DFT results

monoclinic IrEuBa2O6 (No. 12)
functional: DFT (r2SCAN)
E_hull: 0.0 meV atom⁻¹
atomisation energy per atom: 5.49 eV/atom
D(EF): 0.28 per eV per atom
band value of the electronic specific heat coefficient: 6.5 mJ/(mol K²)
mass density: 7.89 g/cm^3
energy of formation including the spin-orbit interaction: -2.465 eV/atom

Hf4GeC2S (P-6m2)
functional: DFT (r2SCAN)
E_hull: 20 meV atom⁻¹
atomisation energy per atom: 7.12 eV/atom
D(EF): 0.35 per eV per atom
band value of the electronic specific heat coefficient: 6.56 mJ/(mol K²)
mass density: 11.38 g/cm^3
energy of formation including the spin-orbit interaction: -1.179 eV/atom